Calculated properties

At the r2SCAN with HSE06 band edges level, N at the O position in KZn₂(BO₃)Cl₂ in R32 shows a ZPL for capture of a valence-band hole (initial charge state -1) of 3.11 eV, an E_rel (h⁺ capture at q = -1) of 1.04 eV, an average phonon energy ⟨ħω⟩ for hole trapping at a defect of charge -1 of 88 meV, a classical barrier for nonradiative hole capture in charge state -1 of 1.04 eV, a luminescence band maximum for radiative capture of a hole by the defect with charge -1 of 2.07 eV and an emission linewidth at 300 K for hole capture by the -1 charge state of 0.74 eV. According to r2SCAN+rVV10 shifted to the HSE06 gap, TiS₂ (titanium disulphide) in R-3m has a theoretical absorption edge offset above Eg of 0.50 eV, a direct optical absorption onset E_onset at 10 μm⁻¹ of 1.23 eV, a direct optical absorption coefficient α at λ = 589 nm of 23 per μm and a photovoltaic efficiency limit of a 0.5 μm film from direct optical transitions of 14.3 %. At the r2SCAN+rVV10 level, C₂H₆PONSCl₂ in P-1 shows an enthalpy of formation of -0.37 eV/atom. At the r2SCAN+rVV10 level, Pd₄Cu₅Al in R-3m shows a mean surface energy of the equilibrium morphology of 1.93 J/m2, a Wulff shape flatness of 1, an elongation of the crystal's equilibrium form of 1, a sphericity of the Wulff shape of 0.95 and an E_f of a 5 nm nanoparticle of -0.115 eV/atom. According to HSE06, NaMgAs in P4/nmm has a clamped-ion dielectric permittivity ε(∞) of 6.82, an optical index n of 2.61, a refractive index anisotropy (Δn) of 0.266, a sub-gap reflectivity R of 0.199 and an electronic polarizability of 10.8 Å³ per formula unit. According to r2SCAN with HSE06 band edges, the Ta vacancy in KTaS₅ in P2₁/c (site 4e, (x, y, z) = (0.04, 0.07, 0.74), μ limit with the lowest defect E_form) (remark: further charges may be stable) has an E_form at the VBM (q = +3) of 1.33 eV, an E_form at the VBM (q = +2) of 1.10 eV, an E_form at the VBM (q = +1) of 0.99 eV, an E_form at the VBM (q = 0) of 1.63 eV and an E_form at the VBM (q = -1) of 3.81 eV. According to r²SCAN, the (11-20) surface of HfN (hafnium(III) nitride) in P6₃/mmc (6.3 Å thick film) has a theoretical band gap Eg of 0.00 eV. As measured, bulk HfN (Fm-3m) has a band gap of 0 eV (a metal, no gap). At the r²SCAN level, Ti₃Pd₂Sn₃ in P-62m shows an average QTAIM atomic volume of Ti of 11.4 Å^3, an average QTAIM atomic volume of Pd of 20.5 Å^3 and an average QTAIM atomic volume of Sn of 23.8 Å^3. At the PET-OMat-S+D3(BJ) (machine-learned potential) level, Rb₅CuSb₂ in R-3m (remark: without LO-TO splitting) shows a top zone-centre optical mode of 230 cm-1. At the r2SCAN+rVV10 level, LaP(100) with a hexagonal NbN(10-12) overlayer shows a shortest interatomic distance across the interface of 2.67 Å and an interfacial dipole shift of 0.55 eV. According to r2SCAN+rVV10, SrCeBr₆ in C2/c has an E_exfol of 9.3 meV/Å², an E_exf of 56 meV atom⁻¹, an ionisation energy of the monolayer of 7.90 eV and a monolayer electron affinity χ of 6.29 eV. At the r²SCAN level, K₂RhBr₂Cl₄ in I4/mmm shows a mean Rh spin moment together with the spin it induces in its surroundings of 1 μB. At the SevenNet-0 (machine-learned potential) level, BaLaTe₂ in R-3m (remark: without LO-TO splitting) shows a top zone-centre optical mode of 98 cm-1. According to DD-RSH-CAM, In3GaO6 in R3 has a theoretical direct band gap of 4.218 eV. At the r²SCAN level, MgTiPd in P4/nmm shows a volume-normalised absorption cross-section of a small spherical particle in water over 400–700 nm of 15 μm²/μm³ and a volume-normalised absorption cross-section of a small spherical particle in water over 700–1350 nm of 4.5 μm²/μm³. According to r²SCAN, CuAlSiSe₄ in I-4 has a single-crystal elastic constant C16 of -0.1 GPa. At the r²SCAN level, the (112) surface of Sr₂Pt₃ZnGe₄ in P-4m2 (PtGe termination above Sr₂PtZnGe₂) shows a direction-averaged surface stress (tensile positive) of 1.0 N/m. According to r2SCAN with HSE06 band edges, the Ca vacancy in β-calcium tetraborate has a number of unpaired electrons in the -1 charge state of 1 and a number of unpaired electrons in the -2 charge state of 0.00. At the HSE06 level, Na₅V₃F₁₄ in Cccm shows a clamped-ion dielectric permittivity ε(∞) of 2.09, an optical index n of 1.44, a refractive index anisotropy (Δn) of 0.004, a sub-gap reflectivity R of 0.033 and an electronic polarizability of 17.4 Å³ per formula unit. According to PBEsol, AgAlSiO₄ in I-4 has an electron effective mass of 0.43 m0. At the HSE06 level, K₃Na₃CuBr₈ in C2/m shows a theoretical smallest direct gap of 1.87 eV. At the HSE06 level, ScAgAu4 in C2/m shows a theoretical band gap Eg of 0.00 eV. At the r2SCAN+rVV10 level, Tb₅SiSe₅ in C2/m shows a cell volume per atom of 26.2 Å^3/atom. According to r²SCAN, Sr4MgSi2N6 in Fddd has a valence-band separation Ev1 − Ev2 of 0.00 eV.